With DFT-r2SCAN, we obtain for Cu and Sr on each other's sites in SrCu2O3 (space group Cmmm) (charge: 0) (remark: ends as another defect, in which an exchanged atom lies far from the site that it was given) a swap energy ΔE_swap for two nearby atoms of 2.60 eV.